Simulation summary

AlSiCN (space group P3m1, #156), carriers: electrons by PBEsol, with HSE06's band energies => electron mobility along the highest-mobility axis (full matrix elements) 440 cm2/V·s, basal-plane electron mobility (tetragonal, trigonal or hexagonal crystal) 380 cm2/V·s, electron mobility along the c axis 440 cm2/V·s, μ(m*<sub>DOS</sub>/m<sub>0</sub>)^(3/2) for electrons 260 cm2/V·s, electron transport relaxation time τ<sub>e</sub> 96 fs, abs(S) at n<sub>e</sub> = 10¹⁸ cm⁻³ (same model) 430 μV/K